DFT results

## Y-CsI3Sn
HSEsol results
unit cell volume: 860.8 Å³
number of formula units Z: 4

## CrNi2Zn in P4/mmm, No. 123
r2SCAN results
unit cell volume (Z = 1): 46.44 Å³

## InP
HSE06 results
unit cell volume: 205.5 Å³
number of formula units Z: 4
volume per atom: 25.69 Å³

## AsIn2P in P-4m2, No. 115
GFN1-xTB (tight binding) results
unit cell volume (4 atoms): 109.0 Å³

## NbTe4 in P4/mcc, No. 124
PBEsol results
unit cell volume (Z = 2): 285.7 Å³

## AgCo in Cmmm, No. 65
PET-OMat-S (machine-learned potential) results
unit cell volume: 58.75 Å³
number of atoms in the cell: 4

## Tl2H2TeSe in P-1
SevenNet-l3i5+D3(BJ) (machine-learned potential) results
unit cell volume (12 atoms): 324.8 Å³

## eitelite C2MgNa2O6
PET-OMAD-S+D3(BJ) (machine-learned potential) results
unit cell volume (hexagonal axes, 33 atoms): 336.6 Å³

## TiNb2Ge6 in C222
r2SCAN results
unit cell volume: 288.4 Å³
number of formula units Z: 2

## BaCd2S3 in Cmmm, No. 65
PBE+D3 results
unit cell volume (12 atoms): 337.7 Å³

## Au2BiCaSr in Amm2, No. 38
r2SCAN results
unit cell volume (Z = 2): 269.8 Å³
volume per atom: 26.98 Å³

## Al2AsGa2N3 in Cm, No. 8
LDA results
unit cell volume (16 atoms): 211.5 Å³
volume per atom: 13.22 Å³

## TeZn in P63mc, No. 186
PET-MAD-S 1.6 (machine-learned potential) results
unit cell volume: 228.1 Å³
number of formula units Z: 4
volume per atom: 28.52 Å³

## CaMg4Zr in P-6m2, No. 187
MACE-MPA-0 (machine-learned potential) results
unit cell volume: 303.2 Å³
number of formula units Z: 2

## Mo2N2SiTi in P4mm, No. 99
PET-OMat-S (machine-learned potential) results
unit cell volume (Z = 1): 73.18 Å³

## ClHg2I in I4mm, No. 107
LDA results
unit cell volume: 232.8 Å³
number of formula units Z: 2

## ReSi in P213
r2SCANh results
unit cell volume: 107.5 Å³
number of formula units Z: 4

## PtO in P63mc
r2SCAN results
unit cell volume (4 atoms): 48.83 Å³

## HfPbSi2CGe3 in Cm
r2SCAN results
unit cell volume (Z = 2): 334.2 Å³

## cubic O3SrTi
SevenNet-l3i5 (machine-learned potential) results
unit cell volume (Z = 1): 61.34 Å³

## Gd2Cu2S5 in P42/m
r2SCAN results
unit cell volume: 368.9 Å³
number of formula units Z: 2

## Zr2CAl MAX phase in P63/mmc
PET-OMAD-S (machine-learned potential) results
unit cell volume (8 atoms): 135.2 Å³

## Zr2PdSb3 in P-4m2
r2SCAN results
unit cell volume (6 atoms): 135.3 Å³

## NbO4Y in I-4m2, No. 119
SevenNet-l3i5 (machine-learned potential) results
unit cell volume: 183.1 Å³
number of atoms in the cell: 12

## CdH4MgO4 in C2/m, No. 12
PET-MAD-S 1.6+D3(BJ) (machine-learned potential) results
unit cell volume: 176.7 Å³
number of formula units Z: 2

## PdZnZr4 in Cmmm, No. 65
SevenNet-l3i5 (machine-learned potential) results
unit cell volume (12 atoms): 246.1 Å³

## CdS3TeZn3 in Pmm2, No. 25
Stillinger-Weber (force field) results
unit cell volume: 185.9 Å³
number of formula units Z: 1
volume per atom: 23.24 Å³

## Co2Fe5Mn2Th3 in C2/m, No. 12
r2SCAN results
unit cell volume (24 atoms): 401.3 Å³

## Ni5AuAl4 in P4/mmm
r2SCAN results
unit cell volume (10 atoms): 121.6 Å³
volume per atom: 12.16 Å³

## Nb2Pt in I4/mcm
SevenNet-l3i5 (machine-learned potential) results
unit cell volume: 216.8 Å³
number of atoms in the cell: 12

## GaGePtRu in F-43m, No. 216
OFR2 results
unit cell volume (16 atoms): 227.7 Å³

## BiNaO2 in C2/c, No. 15
MACE-MPA-0 (machine-learned potential) results
unit cell volume (Z = 4): 255.3 Å³